First-principles data

Within DFT-r2SCAN, Au6Ba5 (#65) is found to have a reflectance at a wavelength of 450 nm of 37 %, a reflectance at a wavelength of 550 nm of 38 %, a reflectance at a wavelength of 633 nm of 50 % and a reflectance at a wavelength of 650 nm of 53 %.

Within r2SCAN+rVV10, BiBa2 (#139) is found to have a distance between the nearest barium and bismuth atoms of 3.57 angstrom.

Electrons in the conduction band of Al2GeO4 (#40) was studied in r2SCAN with spin–orbit coupling, where its Seebeck coefficient α for a doping density of 1e+18/cm³ at 600 K equals -661 μV K⁻¹, its Seebeck coefficient α for a doping density of 1e+19/cm³ at 600 K equals -464 μV K⁻¹, its Seebeck coefficient α for a doping density of 1e+20/cm³ at 600 K equals -277 μV K⁻¹ and its Seebeck coefficient α for a doping density of 1e+21/cm³ at 600 K equals -117 μV K⁻¹.

Within DFT-r2SCAN, a SnGaSr(10-10) slab (#194) (terminated by 0.5 Sr (out of 2 Sr), with Ga (out of GaSn), Sn (out of GaSn), 1.5 Sr (out of 2 Sr) and GaSn beneath) is found to have a surface energy γ of 0.88 J m-2.

Within r2SCAN+rVV10, Cmcm LaRh(010) on Fm-3m PaN(100) is found to have a work of separation of 1.60 J m-2, a closest atomic contact across the interface of 2.03 angstrom and a work function of LaRh minus that of PaN of 0.04 eV.

Ga2Ba (#74) was studied in DFT-r2SCAN, where its second-order elastic constant C11 equals 67.7 GPa, its second-order elastic constant C12 equals 20.6 GPa, its second-order elastic constant C13 equals 23.4 GPa, its second-order elastic constant C22 equals 89.3 GPa, its second-order elastic constant C23 equals 29.1 GPa and its second-order elastic constant C33 equals 48.7 GPa.

Within DFT-HSE06, ZnNiCo2Sc4 (#166) is found to have a bulk modulus K of 112 GPa.

Within DFT-r2SCAN, Zn3IrLa4 (#123) is found to have a mean La Bader volume of 24.1 Å3, a mean Ir Bader volume of 28.9 Å3 and a mean Zn Bader volume of 26.8 Å3.